We ran DFT (r2SCAN) on Cu2GaAlSe4 (I-4, No. 82) and found that its net spin moment is 0.00 μB/atom. When bilayer Cr3S4 is calculated with r2SCAN+rVV10 (remark: this method failed a lab check: work of separation), the separation work is 0.370 J/m². We ran r2SCAN+rVV10 on La3YSb2 (Immm) and found that its C11 is 80.1 GPa, its C12 is 42.8 GPa, its C13 is 30.5 GPa, its C22 is 87.8 GPa, its C23 is 44.5 GPa and its C33 is 110 GPa. We ran hybrid DFT (HSE06) on AgIn5S8 (F-43m, No. 216) and found that its electron Fermi-surface complexity factor calculated with the HSE06 hybrid functional is 0.9, its HSE06 conduction-band effective mass in the light-mass direction is 0.14 m₀, its effective mass m* of electrons along the axis of largest mass from the HSE06 hybrid functional is 0.14 m₀, its HSE06 minimum direct CB1–CB2 splitting near the CBM is 1.26 eV, its assured n-type complexity factor calculated with the HSE06 hybrid functional is 0.9 and its assured HSE06 electron DOS effective mass is 0.14 m₀. When RbTl2YCl6 (R3, No. 146) is calculated with r2SCAN+rVV10 shifted to the HSE06 gap, the ordinary-ray index of refraction at a wavelength of 589 nm is 1.84 and the refractive index along the c axis at 589 nm is 1.81. We ran r2SCAN with spin–orbit coupling on Hf2FeCo3 (R-3m, No. 166) and found that its magnetocrystalline anisotropy K is -0.99 MJ/m³, its MCA energy is -0.13 meV per magnetic atom and its spin magnetization μ₀M is 0.73 T. We ran hybrid DFT (HSE06) on neutral indium on the phosphorus site (In_P) (site 1 of 2) in In3AlP3As (Cm, No. 8) (simulation box of 32 atoms) (remark: doubtful: the moment doesn't fit the electron count, so bands are partly filled on this k-mesh) and found that its calculated widest band gap in the vicinity of the Fermi level is 0.263 eV, its calculated HOMO-LUMO gap is 0.000 eV, its total magnetic moment per cell is 1 Bohr magnetons and its largest atomic spin magnetic moment is 0.134 Bohr magnetons. When CaYPd2Si4 (Amm2, No. 38) is calculated with DFT (r2SCAN), the wavelength of the dip in R(λ) is 480 nm and the R_min at the reflectivity dip is 39 %. When the (010) surface of Mg2NiZnGeSi (Pmm2, No. 25) (without spin polarization) is calculated with DFT (r2SCAN), the surface energy per unit area is 1.03 J/m². When YSc2AlS6 (R3, No. 146) (T/K = 300) is calculated with DFT (r2SCAN), the ω at 50% κph accumulation is 53 cm^-1 and the ω at 90% κph accumulation is 149 cm^-1. When Ag3TaSe4 (P-43m, No. 215) is calculated with r2SCAN+rVV10, the mean Bader charge on silver atoms is 0.27 e, the mean Bader charge on tantalum atoms is 1.73 e and the mean Bader charge on selenium atoms is -0.63 e. We ran DFT (r2SCAN) on the (0001) surface of beta-Zr2N2S (terminated by a half layer of S, with Zr beneath) and found that its half the trace of the surface stress tensor (tensile positive) is -0.6 N/m. We ran hybrid DFT (HSE06) on BaSr2(PO4)2 (R-3m) and found that its calculated min. direct gap is 7.54 eV. When YTeO3(NO3) (Cmce) is calculated with r2SCAN+rVV10, the Y 4d electron count per atom (filled states) is 1.1, the occupied Y 4d band center relative to the valence band maximum is -3.11 eV, the N 2p electron count per atom (filled states) is 1.8, the occupied N 2p band center relative to the valence band maximum is -8.60 eV, the Te 5s electron count per atom (filled states) is 1.3 and the occupied Te 5s band center relative to the valence band maximum is -7.66 eV. When Rb8Zr6GeBr20 (Fm-3m, No. 225) is calculated with r2SCAN+rVV10, the E_above_hull is 22 meV per atom, the cohesive energy per atom is 3.90 eV per atom and the ρ is 4.23 g/cm3. We ran DFT (r2SCAN) on Y4Rh2Cu (R-3m) and found that its spectral width of the hyperbolic regime is 0.00 eV and its interband ε2 averaged over 800–2500 nm is 26.